DFT results

| Crystal | Space group | Method | Volume of the conventional unit cell [Å³] | Number of atoms in the cell | Volume per atom [Å³] |
|---|---|---|---|---|---|
| YBO3 | Cmcm | HSE06 | 650.4 | 60 | 10.84 |
| SrC2 | No. 2 | r2SCAN | 204.5 | 12 | 17.04 |